When AgInGaSn (Pmm2) is calculated with DFT (r2SCAN), the per-atom electron population of the occupied Ga(4s) states is 1.3, the centroid of the occupied Ga 4s PDOS (E_F = 0) is -5.93 eV, the per-atom electron population of the occupied Ga(4p) states is 2.1, the centroid of the occupied Ga 4p PDOS (E_F = 0) is -3.66 eV, the per-atom electron population of the occupied Sn(5s) states is 1.5 and the centroid of the occupied Sn 5s PDOS (E_F = 0) is -6.88 eV.

We ran DFT (r2SCAN) on EuPd2P2 (I4/mmm) and found that its per-atom electron population of the occupied Eu(5d) states is 1.8, its per-atom electron population of the occupied Eu(4f) states is 6.8, its centroid of the occupied Eu 4f PDOS (E_F = 0) is -0.39 eV, its per-atom electron population of the occupied Pd(4d) states is 9.2, its centroid of the occupied Pd 4d PDOS (E_F = 0) is -3.56 eV and its per-atom electron population of the occupied P(3p) states is 3.5.